Zr$_{2}$PtN [Cmcm]
functional: r2SCAN
unscreened plasma energy of the conduction electrons: 4.19 eV
smallest principal value of unscreened ħω_p: 3.02 eV
position of the lowest plasmon resonance: 13.77 eV
total solar absorptance of an opaque surface: 44 %
light transmittance τ$_{v}$ of a 10 nm layer: 23 %
spectral width of the hyperbolic regime: 0.00 eV

Sc$_{2}$GeO$_{5}$ [C2/c], p-type conduction
functional: HSE06+SOC
Seebeck coefficient α for a doping density of 1e+18/cm³ at 900 K: 741 uV/K
Seebeck coefficient α for a doping density of 1e+19/cm³ at 900 K: 543 uV/K
Seebeck coefficient α for a doping density of 1e+20/cm³ at 900 K: 344 uV/K
Seebeck coefficient α for a doping density of 1e+21/cm³ at 900 K: 146 uV/K

ordered PbS$_{0.5}$Se$_{0.5}$ [Pmn2$_{1}$]
functional: r2SCAN
ΔE$_{f}$: -0.67 eV/atom

Zr$_{3}$AlC$_{2}$ MAX phase [P6$_{3}$/mmc], at 300 K
functional: r2SCAN
remark: metallic, and in good metals electrons carry most of the heat; the lattice part leaves out scattering by electrons, so may be too high
carrier thermal conductivity at 300 K according to the Wiedemann–Franz law: 23 W m⁻¹ K⁻¹
lattice thermal conductivity (k$_{L}$): 8.8 W m⁻¹ K⁻¹
isotope-pure lattice thermal conductivity (LTC): 9.3 W m⁻¹ K⁻¹
lattice thermal conductivity at a grain size of 100 nm: 5.2 W m⁻¹ K⁻¹
lattice thermal diffusivity α$_{L}$: 4.2 mm²/s
heat capacity at constant volume (C$_{v}$): 2.09 MJ/(m³ K)
heat-capacity-weighted anharmonic phonon linewidth as a percentage of frequency: 3.7

AgMn$_{2}$AlO$_{4}$ [I-42m]
functional: PET-OMat-S (machine-learned potential)
remark: not the ground state
elastic stiffness constant C$_{44}$: 39.90 GPa
highest Γ-point phonon frequency of the simulation cell: 687.8 cm-1
Voigt-Reuss-Hill Poisson ratio ν$_{VRH}$: 0.375

CaScPd [P4/nmm]
functional: r2SCAN
density of states at the Fermi energy: 0.99 per eV per atom

scandium carbodiimide [R-3c], zinc atom occupying a scandium lattice site, in equilibrium with the phases into which the crystal would decompose
functional: r²SCAN with HSE06 band edges
remark: further charges may be stable
energy of formation for net charge 0 with the electron chemical potential at the VBM: 2.54 eV
energy of formation for net charge -1 with the electron chemical potential at the VBM: 3.56 eV

KAl$_{2}$GeAs (01-11) [P3m1]
functional: r²SCAN+rVV10
surface energy: 0.55 J m⁻²

strontium magnesium tetrafluoride (1 1 0) [Cmc2$_{1}$], F-terminated, with Sr beneath
functional: r2SCAN
surface energy: 0.77 J m⁻²

RbTlPuF6 [P-31c]
functional: r2SCAN
electron effective mass for density of states calculations: 19 mₑ
conduction-band effective DOS at 300 K: 2.1e+21 cm^-3
CB1–CB2 separation within the CBM spin channel: 0.00 eV
E$_{CBM}$(opposite spin) − E$_{CBM}$: 0.98 eV
hole DOS mass m$_{dh}$: 15 mₑ
effective density of states for holes at T = 300 K: 1.5e+21 cm^-3

strontium dihydroxide [Pnma], sodium atom occupying a strontium lattice site
functional: r²SCAN with HSE06 band edges
remark: further charges may be stable
(0/−) charge transition level above the VBM: 1.76 eV
(0/−) charge transition level below the CBM: 4.16 eV

BaCaPCl [R3m]
functional: r2SCAN
density: 3.33 g/cm³
formation energy ΔE$_{cp}$ relative to the most competing phases: 43 meV atom⁻¹
cohesive energy of the solid: 4.12 eV/atom